First-principles data

Formula & Symmetry & System & Method & Remark & Result \\
\hline
Sn$_{3}$P$_{4}$ & No. 215 & (111) plane strained biaxially by +1.6%, remaining dimensions unchanged & mBJ & - & hole effective mass (harmonic mean over directions) 0.365 m_0; 50th-percentile optical transition energy 3.994 eV \\
OsTlBr6 & R-3m & -1.5% uniaxial strain along [11-20] & r2SCAN meta-GGA & - & hole effective mass (harmonic mean over directions) 1.392 m_0; highest spin magnetic moment among all atomic sites 1.987 μ_B \\
Pb$_{6}$ZnSTe$_{6}$ & No. 160 & - & r2SCAN meta-GGA & - & hole effective mass (harmonic mean over directions) 0.627 m_0 \\
LuYO$_{4}$ & No. 8 & - & OFR2 & - & hole effective mass (harmonic mean over directions) 2.095 m_0 \\
ordered Ba$_{0.5}$Sr$_{0.5}$HBr$_{2}$ & No. 1 & 67% unlike-species pairs, P1 ordering & DFT-LDA & - & hole effective mass (harmonic mean over directions) 3.594 m_0 \\
TlAt & No. 225 & - & LAK & - & hole effective mass (harmonic mean over directions) 0.420 m_0 \\
ilmenite-type ZnTiO$_{3}$ & No. 148 & -0.5% axial strain in the [0001] direction & DFT (PBEsol) & - & hole effective mass (harmonic mean over directions) 1.407 m_0; E$_{strained}$ − E$_{unstrained}$ 0.221 meV atom⁻¹; applied uniaxial stress (σ > 0 for tension) -1.035 GPa \\
RbAgSiBr6 & P312 & - & PBEsol+D3(BJ) & doubtful & hole effective mass (harmonic mean over directions) 2.635 m_0 \\